DFT results

We ran r²SCAN+rVV10 on rhombohedral Cl3EuRb (space group R3c, rhombohedral) and found that its cell volume V (hexagonal axes, Z = 6) is 990.0 Å³ and its volume per atom is 33.00 Å³.

When TaSe5 (space group Cmcm) is calculated with rev-vdW-DF2, the unit cell volume is 593.8 Å³, the number of formula units Z is 4 and the volume per atom is 24.74 Å³.

We ran DFT-PBEsol on rhombohedral C7Mo2Si2Ti3 (space group R3m, rhombohedral) and found that its unit cell volume (hexagonal axes, Z = 3) is 505.9 Å³ and its volume per atom is 12.05 Å³.

We ran PBE+D3(BJ) on BiSeCl (space group Pnma) and found that its volume of the conventional unit cell is 329.6 Å³, its number of formula units Z is 4 and its volume per atom is 27.47 Å³.

When rhombohedral Br6CaLi2Mg (space group R3, rhombohedral) is calculated with DFT-HSE06, the unit-cell volume (hexagonal axes) is 786.8 Å³ and the number of atoms in the cell is 30.

When tetragonal CuGaPd2 (space group P4/mmm, tetragonal) is calculated with DFT-PBEsol, the volume of the conventional unit cell (4 atoms) is 54.10 Å³.

We ran r²SCAN+U+rVV10 on NiGaAlO4 (space group Imma) and found that its unit-cell volume is 268.8 Å³ and its number of atoms in the cell is 28.

We ran DFT-PBEsol on monoclinic BaLaP2Pd2 (space group C2/m, monoclinic) and found that its unit cell volume (Z = 2) is 263.2 Å³.

When cubic O2Th (space group Fm-3m, cubic) is calculated with DFT-r2SCAN, the conventional cell volume (Z = 4) is 175.8 Å³.

We ran optB88-vdW on BaPd2Ga (space group R-3m) and found that its volume of the unit cell (hexagonal axes) is 290.8 Å³, its number of formula units Z is 3 and its volume per atom is 24.23 Å³.

When orthorhombic B4VY (space group Pmmm, orthorhombic) is calculated with PET-OMAD-S (machine-learned potential), the cell volume (Z = 1) is 58.08 Å³.

When perovskite-type BErRh3 is calculated with DFT-r2SCAN, the cell volume V is 71.60 Å³, the number of formula units Z is 1 and the volume per atom is 14.32 Å³.

When monoclinic F5O7RbW3 (space group C2/m, monoclinic) is calculated with r²SCAN+rVV10, the volume of the unit cell is 932.5 Å³ and the number of formula units Z is 4.

We ran PBE+D3 on cubic Al (space group Fm-3m, cubic) and found that its unit-cell volume (4 atoms) is 64.18 Å³.

When RbCeS2Cl (space group P21/m) is calculated with r²SCAN+rVV10, the unit cell volume is 306.1 Å³ and the number of atoms in the cell is 10.

When monoclinic HfNbSe4 (space group P2/m, monoclinic) is calculated with rVV10, the cell volume (6 atoms) is 144.4 Å³.

When tetragonal O6Pb2RuSn (space group P4/mmm, tetragonal) is calculated with DFT-PBEsol, the unit cell volume is 127.7 Å³, the number of atoms in the cell is 10 and the volume per atom is 12.77 Å³.

We ran SevenNet-l3i5 (machine-learned potential) on orthorhombic Ba4CuF4FeO4 (space group Cmmm, orthorhombic) and found that its cell volume (Z = 2) is 472.2 Å³.

When Zr2Nb2AlGa (space group Cmcm) is calculated with PET-MAD-S 1.6 (machine-learned potential), the unit cell volume (24 atoms) is 467.4 Å³.

When hexagonal O2SY2 is calculated with DFT-r2SCAN, the conventional cell volume (5 atoms) is 82.19 Å³.

We ran rVV10 on trigonal Pb6SSeTe4 (space group P3m1, trigonal) and found that its conventional cell volume is 400.8 Å³ and its number of formula units Z is 1.

We ran r²SCAN-L on orthorhombic CoNiSi2 (space group Pmc21, orthorhombic) and found that its unit cell volume (8 atoms) is 94.64 Å³.

We ran DFT-PBEsol on orthorhombic AsPbRh2 (space group Pmc21, orthorhombic) and found that its unit-cell volume is 142.2 Å³ and its number of formula units Z is 2.

When rhombohedral I2Lu2S (space group R-3m, rhombohedral) is calculated with r²SCAN+rVV10, the unit-cell volume (hexagonal axes, 15 atoms) is 416.2 Å³ and the volume per atom is 27.75 Å³.